According to DFT-r2SCAN, the hafnium titanium nitride Hf3TiN2 (Amm2) has a product of resistivity and electron mean free path along the least favourable axis of 27.6 ×10⁻¹⁶ Ω m².
At the DFT-r2SCAN level, NiRu4Ir5 intermetallic (P4/mmm) shows a product of resistivity and electron mean free path along the least favourable axis of 9.33 ×10⁻¹⁶ Ω m² and a degree of spin polarization of the current of -1 %.
According to DFT-r2SCAN, Zr3Ru4Ga intermetallic (P4/mmm) has a product of resistivity and electron mean free path along the least favourable axis of 28.2 ×10⁻¹⁶ Ω m².
According to DFT-r2SCAN, Sr2PdPt3Ga4 intermetallic (P-4m2) has a product of resistivity and electron mean free path along the least favourable axis of 35.2 ×10⁻¹⁶ Ω m².
According to r2SCAN+rVV10, RbMnSe2 (I-4m2) has a product of resistivity and electron mean free path along the least favourable axis of 110 ×10⁻¹⁶ Ω m² and a degree of spin polarization of the current of 100 %.
At the DFT-r2SCAN level, TaAg2Au8 (Immm) shows a product of resistivity and electron mean free path along the least favourable axis of 27.7 ×10⁻¹⁶ Ω m².
According to DFT-r2SCAN, ScZrCu (Fmmm) has a product of resistivity and electron mean free path along the least favourable axis of 31.1 ×10⁻¹⁶ Ω m².
According to DFT-r2SCAN, Ca2Pd2Ga3 intermetallic (C2/m) has a product of resistivity and electron mean free path along the least favourable axis of 26.7 ×10⁻¹⁶ Ω m².
According to DFT-r2SCAN, Sr3Ca5 intermetallic (Cmmm) has a product of resistivity and electron mean free path along the least favourable axis of 23.2 ×10⁻¹⁶ Ω m² and a degree of spin polarization of the current of 4 %.
At the DFT-r2SCAN level, ScGa5 intermetallic (Cmmm) shows a product of resistivity and electron mean free path along the least favourable axis of 12.2 ×10⁻¹⁶ Ω m².
According to DFT-r2SCAN, the lead titanium sulfide PbTi4S8 (R-3m) has a product of resistivity and electron mean free path along the least favourable axis of 469 ×10⁻¹⁶ Ω m² and a degree of spin polarization of the current of 19 %.
At the DFT-r2SCAN level, Pd4Au2Bi3 intermetallic (C2/m) shows a product of resistivity and electron mean free path along the least favourable axis of 26.6 ×10⁻¹⁶ Ω m².
At the DFT-r2SCAN level, the terbium nickel antimonide TbNiSb2 (P4/nmm) shows a product of resistivity and electron mean free path along the least favourable axis of 36.7 ×10⁻¹⁶ Ω m².
According to DFT-r2SCAN, the scandium titanium antimonide ScTiSb (P4/nmm) has a product of resistivity and electron mean free path along the least favourable axis of 39.3 ×10⁻¹⁶ Ω m².
According to DFT-r2SCAN, the europium copper silicide EuCu2Si2 (I4/mmm) has a product of resistivity and electron mean free path along the least favourable axis of 16.7 ×10⁻¹⁶ Ω m².
According to DFT-r2SCAN, YMg3Ag (P21/m) has a product of resistivity and electron mean free path along the least favourable axis of 26.6 ×10⁻¹⁶ Ω m².